DFT results

| Crystal | Space group | Method | Result |
|---|---|---|---|
| Ti2GeTc3O12 | I41md | r²SCAN+U | volume of the unit cell 762.5 Å³; number of atoms in the cell 72; volume per atom 10.59 Å³ |
| SiMoN2 | P63/mmc | r2SCAN | unit-cell volume 71.93 Å³; number of formula units Z 2 |